Within r²SCAN, Ir$_{3}$NbHf$_{4}$ (I4/mmm, no. 139) is found to have an interband ε2 (3 eV) of 18 and an interband ε2 (5 eV) of 13.

Pt$_{2}$Mo (Cmcm, no. 63) was studied in r²SCAN, where its interband ε2 (3 eV) equals 29 and its interband ε2 (5 eV) equals 9.8.

Ga$_{4}$IrY (Cmcm, no. 63) was studied in r²SCAN, where its interband ε2 (0.5 eV) equals 48, its interband ε2 (0.75 eV) equals 44, its interband ε2 (1 eV) equals 44, its interband ε2 (1.25 eV) equals 34, its interband ε2 (1.5 eV) equals 29 and its interband ε2 (2 eV) equals 23.

AgSnTeSe (R-3m) was studied in r2SCAN+rVV10, where its interband ε2 (3 eV) equals 11 and its interband ε2 (5 eV) equals 8.2.

Within r²SCAN, Cu$_{3}$Sc (Pmmn, no. 59) is found to have an interband ε2 (0.5 eV) of 76, an interband ε2 (0.75 eV) of 37, an interband ε2 (1 eV) of 26, an interband ε2 (1.25 eV) of 19, an interband ε2 (1.5 eV) of 15 and an interband ε2 (2 eV) of 13.

Within r2SCAN+U+rVV10, CoK$_{2}$Br$_{2}$Cl$_{4}$ (C2/m, no. 12) is found to have an interband ε2 (0.5 eV) of 2.4, an interband ε2 (0.75 eV) of 8.2, an interband ε2 (1 eV) of 11, an interband ε2 (1.25 eV) of 6.3, an interband ε2 (1.5 eV) of 2.1 and an interband ε2 (2 eV) of 0.90.

Within r²SCAN, PdCo$_{2}$Y$_{3}$ (P4/mmm, no. 123) is found to have an interband ε2 (3 eV) of 12 and an interband ε2 (5 eV) of 9.3.

Within r²SCAN, Zn$_{3}$PtHf$_{4}$ (Pmm2, no. 25) is found to have an interband ε2 (3 eV) of 8.5 and an interband ε2 (5 eV) of 9.6.